## monoclinic ZrO2 (P21/c), N on O's site next to a vacancy of O
HSE06 hybrid DFT results
binding energy (positive if they attract) (N_O(+2) + v_O(+2) → N_O–v_O(+4)): -0.30 eV
binding energy (positive if they attract) (N_O(-1) + v_O(+2) → N_O–v_O(+1)): 0.80 eV
binding energy (positive if they attract) (N_O(-1) + v_O(+1) → N_O–v_O(0)): 0.47 eV
binding energy (positive if they attract) (N_O(-1) + v_O(0) → N_O–v_O(-1)): 0.14 eV

## monoclinic hafnium dioxide, complex formed by Si on the Hf site and C on the O site
HSE06 hybrid DFT results
remark: C_O–Si_Hf(+6) has rearranged away from the named sites; C_O–Si_Hf(+6) may not be converged; the host may rearrange around C_O(+6); C_O(+6) may not be converged
binding energy (positive if they attract) (Fermi level at the host's own trapped hole's level): 2.03 eV

## beta-gallia, complex formed by Zr on the Ga site and Zn on the Ga site
PBE0 results
binding energy (positive if they attract) (Zn_Ga(0) + Zr_Ga(+1) → Zn_Ga–Zr_Ga(+1)): 0.18 eV
binding energy (positive if they attract) (Zn_Ga(-1) + Zr_Ga(+1) → Zn_Ga–Zr_Ga(0)): 0.56 eV

## α-quartz silicon dioxide (P3$_2$21), complex formed by the F interstitial and C on the Si site
HSE06 hybrid DFT results
remark: C_Si–F_i can rearrange into a lower defect; F_i can rearrange into a lower defect
binding energy (positive if they attract) (C_Si(0) + F_i(-1) + e⁻ → C_Si–F_i(-2)): -0.63 eV